Computed values

Within PBEsol, Na2Li2ZrS4 in C2/m is found to have a cell volume V (18 atoms) of 370.0 Å³ and a volume per atom of 20.56 Å³.
Within HSE06+D3, iodine pentafluoride in Cmc2₁, no. 36 is found to have a unit-cell volume of 407.8 Å³ and a number of formula units Z of 4.
cesium nitrate in P3₁, no. 144 was studied in revPBE+D3, where its unit cell volume (45 atoms) equals 867.1 Å³.
Within BEEF-vdW, SrMg₂As₂ in I4/mmm, no. 139 is found to have a volume of the conventional unit cell of 250.9 Å³ and a number of atoms in the cell of 10.